First-principles data

According to r2SCAN+rVV10, Ca1 Cl6 Nd1 Tl1 [P-31c] has a hole mass (in the ab plane) of 1.0 m_e and a hole mass (along c) of 0.99 m_e.
According to r2SCAN meta-GGA, Al1 Cu1 Se1 Te1 [I2₁2₁2₁] has a hole mass (along c) of 0.75 m_e, a hole mass (along b) of 0.80 m_e and a hole mass (along a) of 0.86 m_e.
According to r2SCAN meta-GGA, Ba1 Li3 N3 Tc1 [R-3] has a hole mass (in the ab plane) of 1.2 m_e and a hole mass (along c) of 5.6 m_e.
At the r2SCAN meta-GGA level, Cl1 F6 K3 [P2₁/c] shows a hole mass (at 2° from a) of 14 m_e.
At the r2SCAN+rVV10 level, S1 Se1 [Fddd] shows a hole mass (along a) of 0.82 m_e, a hole mass (along c) of 1.1 m_e and a hole mass (along b) of 1.3 m_e.
According to r2SCAN+rVV10, Br2 H5 N1 [Imm2] has a hole mass (along c) of 0.42 m_e, a hole mass (along b) of 10 m_e and a hole mass (along a) of 10 m_e.
At the r2SCAN meta-GGA level, NaAm3Ti2Sb2O14 [C2/m] shows a hole mass (at 17° from c) of 4.2 m_e, a hole mass (along b) of 4.3 m_e and a hole mass (at 17° from the normal to the bc plane) of 7.6 m_e.
At the r2SCAN meta-GGA level, Ca1 Cr1 O4 [Cmcm] shows a hole mass (along a) of 2.1 m_e, a hole mass (along b) of 3.9 m_e and a hole mass (along c) of 7.6 m_e.